We ran r2SCAN on VMoO5(OH) (space group P1) and found that its heat of formation is -2.0 eV atom⁻¹.